DFT results

Y$_6$As$_2$SbBi$_3$ in C2/m, under 1 GPa; r2SCAN; maximum distance from Sb to its first-shell neighbors 3.076 Å; volumetric change -1.517 %